First-principles data

r²SCAN predicts that CsZr2N3 [P-3m1] has a unit cell volume (Z = 1) of 93.90 Å³.

r²SCAN gives Ca1 Mg1 Sn5 [Cmmm] a unit cell volume (Z = 2) of 390.2 Å³.

MACE-MPA-0 (machine-learned potential) predicts that As1 W1 [P6_3mc] has a unit cell volume of 69.25 Å³ and a number of atoms in the cell of 4.

vdW-DF-cx predicts that Co2 Cr1 Si1 [Fm-3m] has a unit cell volume (16 atoms) of 173.6 Å³.

MEAM (force field) gives Ca3 Mg4 [I4/mmm] (remark: doubtful: it relaxed to a cell whose proportions differ from the given one's by over 8%) a unit cell volume of 417.7 Å³ and a number of atoms in the cell of 14.

PBEsol predicts that Cr1 Nb4 V1 [Amm2] has a unit cell volume of 189.0 Å³ and a number of atoms in the cell of 12.

r²SCAN gives As1 In2 P1 [R-3m] a unit cell volume (hexagonal axes) of 262.0 Å³ and a number of formula units Z of 3.

r²SCAN gives CuZrN2 [P3m1] a unit cell volume (Z = 1) of 47.75 Å³.